With DFT-r2SCAN, we obtain for monoclinic AlMnSi (C2/c, No. 15) a volume of the conventional unit cell of 142.4 Å³ and a number of atoms in the cell of 12.
With PET-OMat-S (machine-learned potential), we obtain for tetragonal GePRu4 (P4mm, No. 99) a volume of the conventional unit cell (6 atoms) of 85.80 Å³.
Calculations on monoclinic GeSi3V3W (Pm, No. 6) with PET-OMat-S (machine-learned potential) yield a volume of the conventional unit cell (8 atoms) of 111.6 Å³ and a volume per atom of 13.95 Å³.
Calculations on tetragonal AgAl3Co2 (P4/mmm, No. 123) with DFT-r2SCAN yield a volume of the conventional unit cell of 77.94 Å³ and a number of atoms in the cell of 6.
Calculations on rhombohedral AlNaSe2 (R-3m, No. 166) with MS-B86bl yield a volume of the conventional unit cell (hexagonal axes, 12 atoms) of 258.8 Å³.
Calculations on pyrite-type platinum diantimonide with PET-OMAD-S (machine-learned potential) yield a volume of the conventional unit cell (Z = 4) of 269.9 Å³.
With r2SCAN+SOC, we obtain for tetragonal Pd4W (I4/m, No. 87) a volume of the conventional unit cell (10 atoms) of 148.1 Å³ and a volume per atom of 14.81 Å³.
Calculations on triclinic Al2O11Te4 (P1, No. 1) with DFT-HSE06 yield a volume of the conventional unit cell of 316.0 Å³ and a number of formula units Z of 1.
With HISS, we obtain for Pd5Ag4 (I4/mmm) a volume of the conventional unit cell (18 atoms) of 289.0 Å³.
Calculations on monoclinic Si7C7H9 (Cm, No. 8) with DFT-r2SCAN yield a volume of the conventional unit cell (92 atoms) of 991.8 Å³ and a volume per atom of 10.78 Å³.
Calculations on hexagonal vanadium monoarsenide (VAs) (P63/mmc, No. 194) with r2SCAN+rVV10 yield a volume of the conventional unit cell (Z = 2) of 64.60 Å³ and a volume per atom of 16.15 Å³.
Calculations on hexagonal calcium hydride chloride (CaHCl) (P63/mmc, No. 194) with WC yield a volume of the conventional unit cell (6 atoms) of 99.10 Å³.
With AM05, we obtain for orthorhombic CdMg3S4 (Pmm2, No. 25) a volume of the conventional unit cell of 189.8 Å³ and a number of formula units Z of 1.
With DFT-r2SCAN, we obtain for tetragonal MnNiP2Sc (I-4m2, No. 119) a volume of the conventional unit cell (Z = 2) of 135.5 Å³ and a volume per atom of 13.55 Å³.
With vdW-DF-cx, we obtain for rhombohedral chromic chloride (R-3, No. 148) a volume of the conventional unit cell (hexagonal axes, 24 atoms) of 518.8 Å³ and a volume per atom of 21.62 Å³.
With SCAN, we obtain for monoclinic H2KO3PTe (Cm, No. 8) a volume of the conventional unit cell (Z = 2) of 260.6 Å³.
Calculations on trigonal AlGaN2 (P3m1, No. 156) with DFT-r2SCAN yield a volume of the conventional unit cell of 43.69 Å³ and a number of formula units Z of 1.
With r2SCAN+rVV10, we obtain for triclinic O2TeZn3 (P1, No. 1) a volume of the conventional unit cell of 1359 Å³ and a number of formula units Z of 13.
With DFT-r2SCAN, we obtain for orthorhombic Co2NbSi (Cmc21, No. 36) a volume of the conventional unit cell (160 atoms) of 2019 Å³.
With PET-MAD-S 1.6+D3(BJ) (machine-learned potential), we obtain for trigonal AsIMgZn (P3m1, No. 156) a volume of the conventional unit cell of 113.8 Å³ and a number of atoms in the cell of 4.
Calculations on Ba2La2Cu2S4TeSe (Amm2) with DFT-r2SCAN yield a volume of the conventional unit cell (24 atoms) of 678.7 Å³.
Calculations on tetragonal SnZnZr4 (P4/mcc, No. 124) with DFT-r2SCAN yield a volume of the conventional unit cell of 258.6 Å³ and a number of formula units Z of 2.
Calculations on tetragonal Au2BaSn2 (I4/mmm, No. 139) with PET-OMAD-S (machine-learned potential) yield a volume of the conventional unit cell (Z = 2) of 256.8 Å³.
With WC, we obtain for cubic AuGa2 (Fm-3m, No. 225) a volume of the conventional unit cell (12 atoms) of 226.5 Å³.